Formula; Space group; Functional; Remark; Result
In₂PSb; Cm; PET-OMat-S (machine-learned potential); doubtful: it relaxed to a cell whose proportions differ from the given one's by over 8%; "unit cell volume 202.3 Å³; number of formula units Z 2; volume per atom 25.29 Å³"
NiPdP4; P-1; r2SCAN+D4; -; "cell volume 93.42 Å³; number of atoms in the cell 6; volume per atom 15.57 Å³"
ZrSiC₂; P6₃mc; PET-MAD-S 1.6 (machine-learned potential); -; cell volume (8 atoms) 107.6 Å³
K5NaO2Br2; Amm2; r2SCAN+rVV10; -; "unit-cell volume 515.2 Å³; number of formula units Z 2"
Ca₂BiPO₆; Cmc2₁; OFR2; -; "unit cell volume 555.5 Å³; number of atoms in the cell 40"
C₈H₂₆Ga₂N₄; P-1; r2SCAN+rVV10; -; "unit-cell volume 329.1 Å³; number of atoms in the cell 40; volume per atom 8.228 Å³"
HfSn2SeS5; P3m1; r2SCAN+rVV10; -; unit cell volume (9 atoms) 209.5 Å³
La4Se3OAt4; Cm; HSE06+D3(BJ); -; "unit cell volume 836.4 Å³; number of formula units Z 2; volume per atom 34.85 Å³"
ScZn₂Sb; I4/mmm; PET-MAD-S 1.6 (machine-learned potential); -; "volume of the conventional unit cell 155.5 Å³; number of atoms in the cell 8"
CdRhNiSn; F-43m; HISS; -; "cell volume V 247.8 Å³; number of formula units Z 4"
NbN; Fm-3m; LDA; -; unit cell volume (Z = 4) 81.73 Å³
Ti₃Se; Pm-3n; HSE06; -; unit cell volume (Z = 2) 124.2 Å³